DFT results

1. ZrS(001) (P4/nmm)/CsS(011) (Immm): r²SCAN+rVV10 (remark: this method failed a lab check: work of separation) work of separation 0.27 J/m²